Computed values

| crystal | symmetry | case | method | remark | result | observed |
|---|---|---|---|---|---|---|
| zirconium nickel arsenide (Zr₆NiAs₂) | P-62m | (11-20) surface, outermost layer Zr, subsurface 2 Zr | DFT (r2SCAN) | - | work function φ 3.8 eV | - |
| an amorphous solid of 25.7% As, 4.3% Ge, 11.4% Pb, 58.6% Se by atoms | - | - | r2SCAN+rVV10 | a learned potential made the glass | cv (harmonic, 100 K) 0.199 kJ/(kg K); cv (harmonic, 150 K) 0.231 kJ/(kg K); cv (harmonic, 200 K) 0.246 kJ/(kg K); cv (harmonic, 250 K) 0.254 kJ/(kg K); cv (harmonic, 300 K) 0.259 kJ/(kg K); cv (harmonic, 400 K) 0.264 kJ/(kg K) | - |
| bismuth gallium aluminum selenide (BiGaAlSe₄) | P4/nnc | - | hybrid DFT (HSE06) | - | calculated band-gap energy 2.9 eV | - |
| AlGa₂BAs₄ | Cm | (010) surface, 3.8 Å thin film | DFT (r2SCAN) | - | calculated Eg^dir 2.136 eV | - |
| silver gallium chromium sulfide (AgGaCr₄S₈) | F-43m | - | DFT (r2SCAN) | - | formation energy per atom -1.0 eV/atom | - |
| In3PS3 | Pmn21 | - | r2SCAN+rVV10 and r2SCAN | signs depend on the cell's orientation | piezoelectric tensor component e15 -0.13 C m⁻²; piezoelectric tensor component e24 -0.36 C m⁻²; piezoelectric tensor component e31 0.14 C m⁻²; piezoelectric tensor component e32 -0.14 C m⁻²; piezoelectric tensor component e33 0.04 C m⁻² | - |
| tantalum zirconium titanium nitride (TaZrTi₂N₄) | Pmm2 | - | DFT-PBEsol | without LO-TO splitting | ω_max(Γ) 694 1/cm | - |
| ErPdSb | F-43m | - | DFT (r2SCAN) | - | highest longitudinal piezoelectric constant e 0.38 C m⁻²; largest longitudinal piezoelectric charge coefficient 3.5 pC/N; highest shear-mode piezoelectric charge coefficient 6.0 pC/N; hydrostatic d coefficient magnitude 0.0 pC/N; maximum longitudinal g coefficient 21.3 mV m/N; max. coupling kt² 0.5 % | - |
| Al(001) on MgB2(10−11) (aluminium diboride structure) | - | - | r2SCAN+rVV10 | - | work of separation W_sep 2.40 J/m^2; work of adhesion (limited to the metal's work of cohesion) 2.39 J/m^2; equilibrium contact angle 0 °; interfacial spacing d 1.64 angstrom | - |
| cesium yttrium sulfide (CsYS₂) | R-3m | - | SevenNet-0+D3(BJ) (machine-learned potential) | - | lowest Γ-point phonon frequency excluding acoustic modes (imaginary reported as negative) 61.03 1/cm | - |
| strontium chromium ruthenium oxide (Sr₆Cr₂RuO₁₂) | P-1 | - | r2SCAN+U | - | volume 13 Å^3/atom | - |
| P42/mnm FeF2(110) on C2/m HgCdO2(100) | - | - | r2SCAN+rVV10 | - | work of separation W_sep 1.53 J/m^2; shortest nearest-neighbour distance across the interface 1.95 angstrom; potential step due to the interface dipole -0.0286 eV | - |
| ZnTi₂P₃O₁₂ | R-3c | - | r2SCAN+U | - | Pugh's ductility index (B/G) 2.50; compressional wave velocity 8.10 km s⁻¹; transverse speed of sound 4.14 km s⁻¹; mean acoustic wave velocity 4.64 km s⁻¹; TD 600 K; κ_min 1.7 W/m·K | - |
| Al₃Li₃K₆Sb₂As₄ | C2/c | - | r2SCAN+rVV10 | - | theoretical density 3.10 g/cm3; decomposition energy ΔEd (compound minus competing phases) 8 meV atom⁻¹; crystal binding energy relative to isolated atoms 2.94 eV/atom | - |
| LiAg2TaSe4 | I-4 | -3% uniaxial strain along [100] | hybrid DFT (HSE06) | - | calculated band-gap energy 2.0 eV | - |
| intermetallic BaSr₂ | Cmcm | - | DFT (r2SCAN) | - | net magnetization 0.0 μB/atom | - |
| Cs2PaS3 | Cmcm | - | r2SCAN+rVV10 shifted to the HSE06 gap | - | refractive index n along [100] at λ = 589 nm 2.03; refractive index nb at 589 nm 2.11; refractive index nc at 589 nm 2.40 | - |
| magnesium indium tin sulfide (MgIn₄SnS₈) | R3m | - | DFT (r2SCAN) | - | electronic DOS at the Fermi energy 0.20 per eV per atom | - |
| amorphous Al₀.₃₉Ba₀.₂₅Zr₀.₂Si₀.₁₆Ox | - | - | r2SCAN+rVV10 | a learned potential made the glass | κ_min (Cahill-Pohl, 300 K) 0.87 W/m·K; high-temperature amorphous limit of thermal conductivity (Cahill–Pohl) 0.97 W/m·K; vL 4.99 km s⁻¹; shear wave speed 2.69 km s⁻¹ | - |
| amorphous Hf40Zr35Al25 oxide | - | - | r2SCAN+rVV10 | a learned potential made the glass | cv (harmonic, 500 K) 0.450 kJ/(kg K); cv (harmonic, 600 K) 0.467 kJ/(kg K) | - |
| intermetallic MgZrGa₂ | P4/mmm | - | DFT (LDA) | - | bulk modulus K 101 GPa | - |
| wurtzite CdO | - | - | r2SCAN shifted to the HSE06 gap | - | n(E ⊥ c) at 589 nm 2.11; refractive index nc at 589 nm 2.23 | CdO (NaCl type, Fm-3m): refractive index = 2.49 (average over various wavelengths); CdO (monteponite (halite type), Fm-3m): refractive index = 2.49 (at 589 nm) |
| intermetallic Mn₃Pt | P6₃/mmc | at the lattice parameters of Mn₃Pb | r2SCAN+rVV10 | - | net magnetization 3.2 μB/atom | - |
| platinum gallium chromium oxide (PtGaCrO₆) | P4₂nm | temperature: 600 K | DFT (r2SCAN) | metallic, and in good metals electrons carry most of the heat; the lattice part leaves out scattering by electrons, so may be too high | a-axis phonon thermal conductivity κph 8.7 W/m·K; lattice thermal conductivity along the b axis 8.7 W/m·K; phonon thermal conductivity parallel to c 11 W/m·K | - |
| calcium gold phosphide (Ca₂Au₃P) | R-3m | - | DFT-PBEsol | - | theoretical density 9.853 g/cm3; nearest-neighbor distance averaged over all atoms 2.897 angstrom; a-axis length 5.531 angstrom; unit cell dimension c 13.40 angstrom; ⟨dNN⟩ (Au site, 12-fold coordination) 2.993 angstrom | - |
| YSc3Al8 | P3m1 | - | DFT (r2SCAN) | - | elastic constant C11 192 GPa; elastic constant C12 38.5 GPa; elastic constant C13 50.6 GPa; elastic constant C33 162 GPa; elastic constant C44 71.4 GPa; elastic constant C14 1.1 GPa | - |
| osmium germanide (OsGe₂) | C2/m | hole transport | r2SCAN + spin-orbit coupling | The undoped crystal's own electrons and holes change the coefficient by 10 μV/K or more up to 10²⁰ per cm³ at 300 K, up to 10²⁰ at 600 K and up to 10²¹ at 900 K, and the second set's often at heavier doping and lower temperature too. Those values hang on the overlap, and on giving electrons and holes the same relaxation time. HSE06 gives these bands a gap of 0.22 eV | Seebeck coefficient at 300 K and a carrier concentration of 1e+18 cm⁻³ 39 μV K⁻¹; Seebeck coefficient at 300 K and a carrier concentration of 1e+19 cm⁻³ 43 μV K⁻¹; Seebeck coefficient at 300 K and a carrier concentration of 1e+20 cm⁻³ 74 μV K⁻¹; Seebeck coefficient at 300 K and a carrier concentration of 1e+21 cm⁻³ 49 μV K⁻¹ | - |
| AlSbO₄ | I4₁md | temperature: 300 | Boltzmann equation in the hybrid HSE06 | - | directionally averaged HSE06 κL at 300 K 28.2 W/m·K; lattice thermal conductivity along the least conductive direction at 300 K (BTE, HSE06) 26.86 W/m·K; κL anisotropy (max/min) at 300 K from the HSE06 phonon BTE 1.15; HSE06 mean relative line width of the phonon modes at 300 K from the Peierls-Boltzmann equation 0.77 %; coherence (tunnelling) conductivity normalised to total κL at 300 K (HSE06 + BTE) 1.86 % | - |
| intermetallic Ni₂CuAl | Cmmm | - | DFT (r2SCAN) | - | per-atom electron population of the occupied Ni(3d) states 9.0; band center ε_3d − EF of occupied Ni states -2.02 eV; per-atom electron population of the occupied Cu(3d) states 9.7; band center ε_3d − EF of occupied Cu states -3.10 eV; per-atom electron population of the occupied Al(3p) states 2.5; band center ε_3p − EF of occupied Al states -4.45 eV | - |
| InAlBSb3 | Pmn21 | - | DFT (r2SCAN) | - | orientationally averaged effective hole mass (harmonic average) 0.085 m₀ | - |
| cesium silver mercury chloride (Cs₃Ag₂HgCl₉) | P-3m1 | - | r2SCAN+rVV10 | - | Fermi-level DOS including spin-orbit effects 0.22 per eV per atom | - |
| lanthanum technetium oxide (La₃TcO₇) | Cmcm | - | DFT (r2SCAN) | - | mean-field ordering temperature 181 K; energy span of the magnon dispersion 55 meV; velocity of the slowest spin waves 4.1 km s⁻¹ | - |